Crystal, Space group, Functional, Remark, Result
Bi2Te2S, R-3m, PET-OMAD-S+D3(BJ) (machine-learned potential), -, "cell volume V (hexagonal axes, 15 atoms) 431.4 Å³"
InAl2As3, P3m1, PBE+D3(BJ), -, unit-cell volume (Z = 1) 147.7 Å³; volume per atom 24.61 Å³
NaAg3HfS4, #215, DFT-LDA, -, unit cell volume 208.8 Å³; number of atoms in the cell 9
HfAuZn2, #63, r2SCAN meta-GGA, -, cell volume (Z = 4) 269.3 Å³; volume per atom 16.83 Å³
Al4NP2As, Pm, GFN1-xTB (tight binding), -, unit cell volume (Z = 1) 152.2 Å³
LiLuOF2, #11, r2SCAN meta-GGA, -, volume of the unit cell (Z = 4) 232.2 Å³; volume per atom 11.61 Å³
LiCuVF6, #149, r2SCAN meta-GGA, doubtful, unit cell volume (9 atoms) 94.26 Å³
bismuth niobate, #65, SevenNet-l3i5 (machine-learned potential), -, unit cell volume 175.1 Å³; number of atoms in the cell 12
Tl3TeBr, #12, DFT (PBEsol), -, unit cell volume (20 atoms) 691.1 Å³
HfZrIrCo, #216, DFT (PBEsol), not the ground state, unit-cell volume 263.2 Å³; number of formula units Z 4; volume per atom 16.45 Å³
CaH2CdO2Cl2, #156, HSE06 hybrid DFT, -, unit cell volume 127.1 Å³; number of atoms in the cell 8; volume per atom 15.89 Å³
Na2Ag2Br3Cl, #123, DFT (PBEsol), -, volume of the unit cell (8 atoms) 186.0 Å³; volume per atom 23.25 Å³
Tl31In(P2O7)8, P3, r2SCAN meta-GGA, -, conventional cell volume (Z = 1) 1750 Å³; volume per atom 16.83 Å³
V2FePtNi4Pd4, #1, DFT (PBEsol), -, cell volume V (Z = 1) 153.0 Å³; volume per atom 12.75 Å³
LaFe2Ge2, #139, r2SCAN meta-GGA, -, volume of the unit cell 183.2 Å³; number of atoms in the cell 10; volume per atom 18.32 Å³
TlLaF6, #123, optB86b-vdW, -, volume of the conventional unit cell (8 atoms) 92.72 Å³
C4H10Cl2N10Zn, #15, rVV10, -, unit-cell volume 1166 Å³; number of formula units Z 4
Na7LiO4, #160, r2SCAN meta-GGA, -, volume of the unit cell (hexagonal axes) 480.2 Å³; number of atoms in the cell 36; volume per atom 13.34 Å³
BAlP2, P-4m2, DFT (PBEsol), -, conventional cell volume (4 atoms) 62.84 Å³
Ba2ZrTaO6, #225, DFT (PBEsol), -, volume of the unit cell 561.6 Å³; number of formula units Z 4
Ga2SbBi, #99, PBE+D3(BJ), -, unit cell volume 99.35 Å³; number of formula units Z 1
YScPd2, #225, DFT-LDA, -, unit cell volume 296.3 Å³; number of formula units Z 4
Au7Ga, #225, PET-OMat-S (machine-learned potential), -, cell volume V 570.2 Å³; number of atoms in the cell 32; volume per atom 17.82 Å³
PbGe4SiN8, #82, SCAN+rVV10, -, unit cell volume 330.4 Å³; number of atoms in the cell 28
AgAu2AsS4, #31, DFT (PBEsol), -, cell volume 343.5 Å³; number of atoms in the cell 16
Ba2MoN2, #87, r2SCAN meta-GGA, -, conventional cell volume 934.4 Å³; number of formula units Z 8; volume per atom 23.36 Å³
InGaAlS3, Cm, rev-vdW-DF2, -, volume of the unit cell 559.8 Å³; number of formula units Z 4; volume per atom 23.32 Å³
MgSbSe2I, #12, PET-OMat-S (machine-learned potential), -, conventional cell volume 576.8 Å³; number of atoms in the cell 20
Mg3PtSi3Ge2, P-62m, r2SCAN meta-GGA, -, cell volume V 153.8 Å³; number of atoms in the cell 9
Ti2SiO, #65, DFT (PBE), -, unit cell volume 113.4 Å³; number of formula units Z 2
AgSe3I, Pmna, r2SCAN+rVV10, -, cell volume V (Z = 4) 570.0 Å³
Cu2CoSiO5, #15, r2SCAN+U, -, volume of the conventional unit cell 385.6 Å³; number of atoms in the cell 36; volume per atom 10.71 Å³